First-principles data

| crystal | space group | functional | result |
|---|---|---|---|
| AsKLiNa | R3m | OFR2 | volume 27.3 Å³/atom |
| LaCu6 | P21/c | r2SCAN | shear modulus 30.0 GPa; Young's modulus 82.2 GPa; Poisson ratio 0.37; density 8.28 g/cm³; hydrostatic bulk modulus 105 GPa |
| S5Se2Sn3TaTe | Pm | r²SCAN+rVV10 | density of states within about 0.4 eV of the Fermi level 0.207 states/eV per atom; energy of mixing from TaSn3S6Se2 and TaSn3Te6Se2 in the Pm structure 23.25 meV/atom |
| Cs4O5Sb2 | Cm | r²SCAN and r²SCAN+rVV10 | static dielectric constant 9.2 |